First-principles data

compound, symmetry, method, result
zirconium manganese germanide ZrMn6Ge6, P6/mmm, r2SCAN, crystallographic density D_x 7.74 g/cm3; energy relative to the most stable decomposition products 4 meV/atom; atomization energy per atom 4.00 eV per atom; total DOS at the Fermi energy 0.27 per eV per atom
PdSn3 intermetallic, Cmce, r2SCAN, crystallographic density D_x 8.36 g/cm3; energy relative to the most stable decomposition products 50 meV/atom; atomization energy per atom 3.67 eV per atom; total DOS at the Fermi energy 0.38 per eV per atom
Fe4NiP, C2/m, r2SCAN, crystallographic density D_x 7.73 g/cm3; energy relative to the most stable decomposition products 110 meV/atom; atomization energy per atom 4.56 eV per atom; total DOS at the Fermi energy 0.55 per eV per atom
iron iridium oxide FeIrO3, R3c, r2SCAN, crystallographic density D_x 9.35 g/cm3; atomization energy per atom 5.19 eV per atom
RbZn(CO3)F, P-6, r2SCAN, crystallographic density D_x 3.95 g/cm3; energy relative to the most stable decomposition products -25 meV/atom; atomization energy per atom 4.73 eV per atom
Y4IrGa12, Im-3m, r2SCAN, crystallographic density D_x 7.33 g/cm3; energy relative to the most stable decomposition products 18 meV/atom; atomization energy per atom 4.05 eV per atom; total DOS at the Fermi energy 0.27 per eV per atom
copper aluminum sulfide Cu3AlS4, P-43m, r2SCAN+rVV10, crystallographic density D_x 4.06 g/cm3; energy relative to the most stable decomposition products 3 meV/atom; atomization energy per atom 4.18 eV per atom; total DOS at the Fermi energy 0.71 per eV per atom
KMnF4, C2/m, r2SCAN+U+rVV10, crystallographic density D_x 3.22 g/cm3